First-principles data

We ran hybrid DFT (HSE06) on triclinic Hf4TeO11 (P-1) and found that its unit cell volume is 471.7 Å³ and its number of formula units Z is 2.
We ran DFT (r2SCAN) on tetragonal Mg2Cd3Te5 (magnesium cadmium telluride) (I-4m2) and found that its unit cell volume is 693.2 Å³ and its number of formula units Z is 2.